Computed values

Compound  Space group  Method  Result
La7AsP5  Cmcm  r²SCAN+rVV10  mean La Bader volume 24.6 Å^3; mean As Bader volume 39.6 Å^3; mean P Bader volume 32.3 Å^3
Zn2SnGeN4  Pmn21  r2SCAN  mean Zn Bader volume 10.8 Å^3; mean Sn Bader volume 13.5 Å^3; mean Ge Bader volume 8.8 Å^3; mean N Bader volume 13.7 Å^3
Ba2HfO4  I4/mmm  r2SCAN  mean Ba Bader volume 24.0 Å^3; mean Hf Bader volume 9.7 Å^3; mean O Bader volume 14.8 Å^3
Sr2Pt2Al  Immm  r2SCAN  mean Sr Bader volume 19.5 Å^3; mean Pt Bader volume 33.1 Å^3; mean Al Bader volume 14.2 Å^3
intermetallic ZrPdAuAl  P63mc  r2SCAN  mean Zr Bader volume 14.1 Å^3; mean Pd Bader volume 22.4 Å^3; mean Au Bader volume 25.7 Å^3; mean Al Bader volume 8.6 Å^3
Ru2AlGe  P4/mmm  r2SCAN  mean Ru Bader volume 18.3 Å^3; mean Al Bader volume 5.1 Å^3; mean Ge Bader volume 11.7 Å^3
La11Ru3C18 (lanthanum ruthenium carbide)  R-3  r2SCAN  mean La Bader volume 21.9 Å^3; mean Ru Bader volume 24.8 Å^3; mean C Bader volume 13.6 Å^3
Ta2Te (tantalum telluride)  P4/nmm  r²SCAN+rVV10  mean Ta Bader volume 17.2 Å^3; mean Te Bader volume 30.2 Å^3
Ba4Y2Cu6O13 (YBCO6.5)  Fmmm  r²SCAN+U  mean Ba Bader volume 23.0 Å^3; mean Y Bader volume 11.9 Å^3; mean Cu Bader volume 11.9 Å^3; mean O Bader volume 12.8 Å^3
α-strontium disilicide  -  r2SCAN  mean Sr Bader volume 19.7 Å^3; mean Si Bader volume 25.2 Å^3
K2MgSi4O10  P-1  r2SCAN  mean K Bader volume 20.3 Å^3; mean Mg Bader volume 5.1 Å^3; mean Si Bader volume 2.8 Å^3; mean O Bader volume 18.0 Å^3
Ca3Zn9Al2  Immm  r2SCAN  mean Ca Bader volume 13.8 Å^3; mean Zn Bader volume 20.3 Å^3; mean Al Bader volume 15.7 Å^3
intermetallic YCoAl2  Cmcm  r2SCAN  mean Y Bader volume 16.0 Å^3; mean Co Bader volume 27.7 Å^3; mean Al Bader volume 13.4 Å^3
CuHgSeCl  Pbam  r2SCAN  mean Cu Bader volume 15.9 Å^3; mean Hg Bader volume 24.7 Å^3; mean Se Bader volume 26.1 Å^3; mean Cl Bader volume 28.9 Å^3
intermetallic Zr4Zn2In  Cc  r2SCAN  mean Zr Bader volume 18.3 Å^3; mean Zn Bader volume 21.5 Å^3; mean In Bader volume 28.0 Å^3
YNiGe3 (yttrium nickel germanide)  Cmmm  r2SCAN  mean Y Bader volume 15.5 Å^3; mean Ni Bader volume 14.3 Å^3; mean Ge Bader volume 19.8 Å^3
monoclinic diarsenic triselenide  -  r²SCAN+rVV10  mean As Bader volume 21.4 Å^3; mean Se Bader volume 29.4 Å^3
intermetallic Sr2Ca8Mg  P4/mmm  r2SCAN  mean Sr Bader volume 31.9 Å^3; mean Ca Bader volume 43.6 Å^3; mean Mg Bader volume 82.2 Å^3
intermetallic Mg4GaSn2  P1  r2SCAN  mean Mg Bader volume 8.3 Å^3; mean Ga Bader volume 40.6 Å^3; mean Sn Bader volume 44.0 Å^3
FeIn2S4 (iron diindium tetrasulfide)  I-42m  r²SCAN+rVV10  mean Fe Bader volume 13.2 Å^3; mean In Bader volume 18.8 Å^3; mean S Bader volume 29.4 Å^3
intermetallic ZrPd14Ag  P4/mmm  r2SCAN  mean Zr Bader volume 12.1 Å^3; mean Pd Bader volume 15.6 Å^3; mean Ag Bader volume 14.8 Å^3
K2Re3Se6 (potassium rhenium selenide)  C2/c  r2SCAN  mean K Bader volume 21.8 Å^3; mean Re Bader volume 14.5 Å^3; mean Se Bader volume 30.9 Å^3
Pd6Si5 (palladium silicide)  P21/m  r2SCAN  mean Pd Bader volume 17.1 Å^3; mean Si Bader volume 12.3 Å^3
Rb2TeCl2F4  I4/mmm  r²SCAN+rVV10  mean Rb Bader volume 28.0 Å^3; mean Te Bader volume 14.5 Å^3; mean Cl Bader volume 37.4 Å^3; mean F Bader volume 17.5 Å^3